Q: What does r2SCAN give for Na2Pb(C2O4)2 in C2/c?
A: The density is 3.84 g/cm³, the energy above competing phases is 46 meV/atom and the cohesive energy is 5.36 eV/atom.